First-principles data

Q: What does DFT (LDA) give for CdZn (Fd-3m)?
A: The density of states N(E) averaged over approximately E$_F$ ± 0.2 eV is 0.350 states/eV per atom and the Fermi-surface average of v$_F$ is 15.29 10⁵ m/s.

Experimentally, bulk SiO2 (phase not stated) has a band gap of 9.0 eV (300 K).
Task: estimate the HSE06@PBE result for the (001) face of α-cristobalite silicon dioxide (12.0 Å slab).
Answer: calculated energy band gap 5.75 eV